Simulation summary

* I-42m NiSi3P4(102) on C2/c LiTa3O8(110): r²SCAN+rVV10 with HSE06 band edges barrier height for holes going from the film to the substrate 4.16 eV, barrier height for electrons going from the substrate to the film 0.165 eV
* InSb(110)/La2O2S(01-11) heterostructure: r²SCAN+rVV10 with HSE06 band edges barrier height for holes going from the film to the substrate 2.18 eV, barrier height for electrons going from the substrate to the film -1.81 eV
* P63/mmc WS2(0001) on R-3c Al2O3(0001), fit 2: r²SCAN+rVV10 with HSE06 band edges barrier height for holes going from the film to the substrate 1.68 eV, barrier height for electrons going from the substrate to the film -5.01 eV
* t-ZrO2(101)/SrZn2As2(0001) heterostructure: r²SCAN+rVV10 with HSE06 band edges barrier height for holes going from the film to the substrate -3.92 eV, barrier height for electrons going from the substrate to the film 0.681 eV
* Ba4Ta2O9(0001)/CuAlS2(101) heterostructure: r²SCAN+rVV10 with HSE06 band edges barrier height for holes going from the film to the substrate -0.274 eV, barrier height for electrons going from the substrate to the film 2.19 eV
* RbAlF4(100)/Ba2TiSi2O8(110) heterostructure: r²SCAN+rVV10 with HSE06 band edges barrier height for holes going from the film to the substrate -2.49 eV, barrier height for electrons going from the substrate to the film 1.31 eV
* ZnSnP2(100)/Ga2AsP(001) [zincblende (100)] heterostructure, lattice match 4: hybrid DFT (HSE06) (remark: not checked against measurements) barrier height for holes going from the film to the substrate -0.14 eV, barrier height for electrons going from the substrate to the film -0.18 eV
* Pnma BaI2(100) on I41/a SrMoO4(001): r²SCAN+rVV10 with HSE06 band edges barrier height for holes going from the film to the substrate 2.50 eV, barrier height for electrons going from the substrate to the film 1.21 eV
* hexagonal BN(0001)/WSe2(0001) heterostructure: r²SCAN+rVV10 with HSE06 band edges barrier height for holes going from the film to the substrate -1.66 eV, barrier height for electrons going from the substrate to the film 2.44 eV
* CaGeN2(110)/LaNbO4(22-1) heterostructure: r²SCAN+rVV10 with HSE06 band edges barrier height for holes going from the film to the substrate 1.69 eV, barrier height for electrons going from the substrate to the film 0.44 eV
* ZnRh2O4(110)/t-HfO2(100) heterostructure: r²SCAN+rVV10 with HSE06 band edges barrier height for holes going from the film to the substrate 2.04 eV, barrier height for electrons going from the substrate to the film -1.33 eV
* BaH2(001)/SnO2(110) heterostructure: r²SCAN+rVV10 with HSE06 band edges barrier height for holes going from the film to the substrate 1.54 eV, barrier height for electrons going from the substrate to the film 2.57 eV
* ZnF2(110)/CdTe(110) heterostructure: r²SCAN+rVV10 with HSE06 band edges barrier height for holes going from the film to the substrate -4.09 eV, barrier height for electrons going from the substrate to the film 0.775 eV
* Ba3Nb2O8(01-12)/Bi2O2S(110) heterostructure: r²SCAN+rVV10 with HSE06 band edges barrier height for holes going from the film to the substrate -2.31 eV, barrier height for electrons going from the substrate to the film 2.55 eV
* InGaP2(112) [zincblende (110)]/AlGaN2(100) [wurtzite (11-20)] heterostructure: r²SCAN+rVV10 with HSE06 band edges barrier height for holes going from the film to the substrate 1.68 eV, barrier height for electrons going from the substrate to the film -0.92 eV
* Cmc21 Sr2Nb2O7(010) on Fd-3m Ge(110): r²SCAN+rVV10 with HSE06 band edges barrier height for holes going from the film to the substrate -3.97 eV, barrier height for electrons going from the substrate to the film -0.588 eV
* BaO(100)/orthorhombic perovskite BaTiO3(100) heterostructure: r²SCAN+rVV10 with HSE06 band edges barrier height for holes going from the film to the substrate 0.167 eV, barrier height for electrons going from the substrate to the film -0.122 eV
* LiF(100)/LiH(100) heterostructure: r²SCAN+rVV10 with HSE06 band edges barrier height for holes going from the film to the substrate -4.89 eV, barrier height for electrons going from the substrate to the film 3.00 eV
* SrZnF4(112)/Si(111) heterostructure, lattice match 2: r²SCAN+rVV10 with HSE06 band edges barrier height for holes going from the film to the substrate -5.47 eV, barrier height for electrons going from the substrate to the film 1.07 eV
* AlN(10-10)/FeAs2(010) heterostructure: r²SCAN+rVV10 with HSE06 band edges barrier height for holes going from the film to the substrate -1.67 eV, barrier height for electrons going from the substrate to the film 2.65 eV
* Pb2ZrTiO6(110) [perovskite (100)]/ZnAl2O4(100) heterostructure: r²SCAN+rVV10 with HSE06 band edges barrier height for holes going from the film to the substrate 0.80 eV
* PtF4(100)/FeP2(010) heterostructure: r²SCAN+rVV10 with HSE06 band edges barrier height for holes going from the film to the substrate 0.620 eV, barrier height for electrons going from the substrate to the film 2.31 eV
* F-43m AlP(110) on I-42d CuAlSe2(110), fit 2: hybrid DFT (HSE06) (remark: this method missed its lab check) barrier height for holes going from the film to the substrate -0.34 eV, barrier height for electrons going from the substrate to the film -0.38 eV
* P-4m2 AlInAs2(100) [zincblende (110)] on I4/mmm Nd2O2Te(103): r²SCAN+rVV10 with HSE06 band edges (remark: 4f levels left out) barrier height for holes going from the film to the substrate 0.32 eV, barrier height for electrons going from the substrate to the film -0.45 eV
* BeTe(110)/cubic GaN(110) heterostructure: r²SCAN+rVV10 with HSE06 band edges barrier height for holes going from the film to the substrate 1.72 eV, barrier height for electrons going from the substrate to the film 1.10 eV
* CuInTe2(110)/cubic GaN(110) heterostructure: r²SCAN+rVV10 with HSE06 band edges barrier height for holes going from the film to the substrate 1.70 eV, barrier height for electrons going from the substrate to the film -0.48 eV
* rhombohedral InSe(0001)/BaCO3(100) heterostructure: r²SCAN+rVV10 with HSE06 band edges barrier height for holes going from the film to the substrate 1.10 eV, barrier height for electrons going from the substrate to the film -4.05 eV
* SrO2(001)/PrBr3(10-11) heterostructure: r²SCAN+rVV10 with HSE06 band edges (remark: 4f levels left out) barrier height for holes going from the film to the substrate 1.82 eV, barrier height for electrons going from the substrate to the film 2.22 eV
* Fm-3m SrF2(111) on P-3m1 BaMg2Sb2(0001): r²SCAN+rVV10 with HSE06 band edges barrier height for holes going from the film to the substrate -5.92 eV, barrier height for electrons going from the substrate to the film 1.98 eV
* ZnSe(100)/BaZnOS(010) heterostructure: r²SCAN+rVV10 with HSE06 band edges barrier height for holes going from the film to the substrate 1.25 eV, barrier height for electrons going from the substrate to the film 0.21 eV
* CaTe(100)/Si2CN4(100) heterostructure: r²SCAN+rVV10 with HSE06 band edges barrier height for holes going from the film to the substrate 1.93 eV, barrier height for electrons going from the substrate to the film -1.81 eV
* Fm-3m PbSe(110) on R-3m RbHoS2(10-14): r²SCAN+rVV10 with HSE06 band edges (remark: 4f levels left out) barrier height for holes going from the film to the substrate 1.17 eV, barrier height for electrons going from the substrate to the film -1.68 eV